Calculated properties

[r2SCAN] a-Al₂Ti₂O₇ deposited on 4H-SiC (remark: a learned potential made the glass): dielectric film density = 3.139 g/cc, insulator ε∞ = 3.646
[r2SCAN] a-Nd₂Zn₂O₅ deposited on Si (remark: a learned potential made the glass; this method failed its lab check): dielectric film density = 6.237 g/cc, insulator ε∞ = 4.096
[r2SCAN] a-Be₀.₆Hf₀.₄O₁.₄ deposited on Ge (remark: a learned potential made the glass; this method failed its lab check): dielectric film density = 6.359 g/cc, insulator ε∞ = 3.496
[r2SCAN] a-La₀.₇P₀.₃O₁.₈ deposited on 4H-SiC (remark: a learned potential made the glass): dielectric film density = 5.14 g/cc, insulator ε∞ = 3.42
[r2SCAN] a-Hf₀.₆Mg₀.₄O₁.₃₇N₀.₁₅ deposited on 4H-SiC (remark: a learned potential made the glass): dielectric film density = 7.410 g/cc, insulator ε∞ = 3.927
[r2SCAN] a-Hf₀.₉Si₀.₁O₂ deposited on WSe₂ monolayer (remark: a learned potential made the glass; this method failed its lab check): dielectric film density = 8.129 g/cc, insulator ε∞ = 3.819
[r2SCAN] amorphous AlTaO4 on Si3Ge (remark: a learned potential made the glass; this method failed its lab check): dielectric film density = 5.260 g/cc, insulator ε∞ = 3.216
[r2SCAN] a-Mg₀.₈Zr₀.₂O₁.₂ deposited on GaN (remark: a learned potential made the glass): dielectric film density = 3.57 g/cc, insulator ε∞ = 3.26
[r2SCAN] a-AlDyO₃ deposited on GaN (remark: a learned potential made the glass): dielectric film density = 5.96 g/cc, insulator ε∞ = 3.27
[r2SCAN] a-Hf₀.₉Mg₀.₁O₁.₆₃N₀.₁₈ deposited on 4H-SiC (remark: a learned potential made the glass): dielectric film density = 8.626 g/cc, insulator ε∞ = 4.229